First-principles data

Pt2Te in P63/mmc, +4.5% uniaxial strain along [1-100] by hybrid DFT (HSE06) -> volume 19.5 A^3/atom